formula, space group, system, method, lowest Γ-point phonon frequency excluding acoustic modes (imaginary reported as negative) [1/cm]
V5Mo, P-3m1, +2.4% biaxial strain in the (0001) plane, r²SCAN, 156.8